LAK run on β-BW, uniaxially strained by -0.8% along [010] finished: computed band gap = 0.0 eV [experiment: unstrained BW (β, orthorhombic Bf CrB-type, Cmcm): band gap = 0 eV (metallic, no gap)]
r²SCAN run on Ba₃O (R-3) finished: ratio of the second-greatest to the greatest of the three principal plasma energies = 0.84, share of sunlight that a flat surface absorbs = 61 %, transmittance of daylight through a film 10 nm thick = 64 %, plasmonic quality −ε1/ε2 at 633 nm = 0.00, reflectance at 633 nm = 31 %, contrast of the reflectance between polarisations at 633 nm = 8 points
r2SCAN+rVV10 run on Cl₈NpSn₂ (C2/m) finished: computed least direct gap = 1.47 eV, computed band gap with spin-orbit coupling = 1.34 eV
GGA-PBEsol run on Mg6Ir4ZnCdSi4 (Cm) finished: density of states within about 0.4 eV of the Fermi level = 0.231 states/eV per atom
r2SCAN+rVV10 run on zinc selenide (110) [F-43m]/HgCdTe₂(100) [P-4m2] [zincblende (110)] interface finished: work of separation = 0.165 J/m², shortest distance across = 2.73 Å, interface dipole = 0.281 eV
r²SCAN run on VMn2Ga5 (I4/mmm) finished: field gradient Vzz (V) = 1.76 ×10²¹ V/m², field gradient's asymmetry (V) = 0.00, quadrupole coupling size (V) = 2.22 MHz, highest NQR line (V) = 0.475 MHz, field gradient Vzz (Mn) = 4.49 ×10²¹ V/m², field gradient's asymmetry (Mn) = 0.00
HSE run on Ca2MgTaO6 (P21/c) finished: computed band gap = 0.3 eV
HSE06@PBE run on BiS₃Sb, two-dimensional structure finished: electron affinity = 4.9 eV